Calculated properties

r²SCAN+U gives monoclinic FeSn(PO4)2 (space group P21/m, No. 11) a maximum phonon frequency of 1275 cm^-1, a highest LO phonon frequency at Γ of 1273 cm^-1, a first moment of the normalized phonon density of states of 485 cm^-1, a θ_D (from mean phonon frequency) of 931 K, a largest gap in the phonon spectrum of 196 cm^-1 and a vibrational energy at 0 K of 90.3 meV/atom. r²SCAN predicts that BaAg2SiS4 (space group I222) has a maximum phonon frequency of 536 cm^-1, a highest LO phonon frequency at Γ of 536 cm^-1, a first moment of the normalized phonon density of states of 195 cm^-1, a θ_D (from mean phonon frequency) of 373 K, a largest gap in the phonon spectrum of 95 cm^-1 and a vibrational energy at 0 K of 36.2 meV/atom. r²SCAN predicts that HfNH (space group F-43m) has a maximum phonon frequency of 1281 cm^-1, a highest LO phonon frequency at Γ of 1281 cm^-1, a first moment of the normalized phonon density of states of 617 cm^-1, a θ_D (from mean phonon frequency) of 1183 K, a largest gap in the phonon spectrum of 480 cm^-1 and a vibrational energy at 0 K of 114.7 meV/atom. r²SCAN predicts that orthorhombic ordered Sn0.75Ge0.25O2 (space group Immm, No. 71) has a maximum phonon frequency of 812 cm^-1, a first moment of the normalized phonon density of states of 397 cm^-1, a θ_D (from mean phonon frequency) of 762 K, a largest gap in the phonon spectrum of 23 cm^-1, a vibrational energy at 0 K of 73.9 meV/atom and a constant-volume specific heat capacity at 298 K of 0.391 J g⁻¹ K⁻¹. r²SCAN gives MoN2 (space group P-6m2) a maximum phonon frequency of 1084 cm^-1, a first moment of the normalized phonon density of states of 543 cm^-1, a θ_D (from mean phonon frequency) of 1041 K, a largest gap in the phonon spectrum of 204 cm^-1, a vibrational energy at 0 K of 100.9 meV/atom and a constant-volume specific heat capacity at 298 K of 0.357 J g⁻¹ K⁻¹.